CuAl0.625Ga0.375S2 (#122), random solid solution by HSE06 => calculated band-gap energy (incl. SOC) 2.67 eV, calculated band gap bowing parameter 0.45 eV
CdAs2 (#98) by r2SCAN+rVV10 => theoretical density 5.83 g/cm³, energy of cohesion 2.62 eV/atom; vs observed: density 5.86 g/cm³ (293 K)
Al2O3–CrIr interface by r2SCAN with HSE06 band edges (remark: a learned potential made the glass; doubtful) => p-type SBH 3.88 eV
Sc4YN5 (I4/m) by MACE-MPA-0 (machine-learned potential) => formation energy from the elements -1.88 eV/atom
ordered YIn0.5Ga1.5 (#69) by r2SCAN => ε_2^inter(3 eV) 14, ε_2^inter(5 eV) 8.4
Pt3PdSr2Si4 (#115) by r2SCAN => free-carrier plasma frequency 4.68 eV, RMS Fermi velocity 6.05 ×10⁵ m/s, figure of merit ρ_0λ 14.0 ×10⁻¹⁶ Ω m², ħω_p,min 2.90 eV, max. plasma freq. 5.35 eV, ρλ along the most favorable axis 10.4 ×10⁻¹⁶ Ω m²
PbPuH2F8 (#12) by r2SCAN shifted to the HSE06 gap => optical absorption edge at 1 μm⁻¹ (direct transitions only) 3.93 eV, calculated excess of the optical onset over the energy gap 0.66 eV, optical absorption edge at 10 μm⁻¹ (direct transitions only) 6.00 eV, direct optical absorption coefficient α at λ = 589 nm 0.00 per μm, η_max of an ideal 0.5 μm thick solar cell (direct transitions only) 0.5 %
Ga4Ir2NiSr (#166) by r2SCAN => ε_2^inter(0.5 eV) 52, ε_2^inter(0.75 eV) 27, ε_2^inter(1 eV) 23, ε_2^inter(1.25 eV) 24, ε_2^inter(1.5 eV) 22, ε_2^inter(2 eV) 17
In2PdHf6 (#189) by r2SCAN => ε_2^inter(0.5 eV) 45, ε_2^inter(0.75 eV) 32, ε_2^inter(1 eV) 21, ε_2^inter(1.25 eV) 19, ε_2^inter(1.5 eV) 21, ε_2^inter(2 eV) 20
In5AgSc2 (#55) by r2SCAN => ħω_p (intraband, unscreened) 4.28 eV, lowest principal unscreened plasma frequency 4.16 eV, lowest plasmon energy 12.15 eV, −Re(ε)/Im(ε) at a wavelength of 633 nm 0.44, solar absorptance of an opaque sample 36 %, T_lum (film thickness 10 nm) 18 %
CaNb2O4 (Pbcm), C on O's site, site 8e at 0.01 0.14 0.5, in the growth that favours it most by r2SCAN with HSE06 band edges => formation energy at the VBM for charge state -2 4.12 eV
NbMnLaCaO6 (#4) by HSE06 => calculated direct band gap 3.40 eV
Sr3Ti2O7(001) on an Al5C3N(0001) substrate by r2SCAN+rVV10 with HSE06 band edges => valence band lineup (Sr3Ti2O7 measured from Al5C3N) -2.36 eV, conduction band lineup (Sr3Ti2O7 measured from Al5C3N) -1.21 eV
MnWB (#62) by r2SCAN + SOC => spin magnetization μ₀M 0.70 T
IrPdNa2F8 (#2) by r2SCAN => valence band effective density of states N_v at 300 K 1.4e+21 cm⁻³, separation of the two highest valence bands in the VBM spin channel 0.02 eV, energy distance to the opposite-spin VBM 0.01 eV
C12H14CoN4O5Se2 (P-1) by r2SCAN+rVV10 => volume per atom 10.6 Å³/atom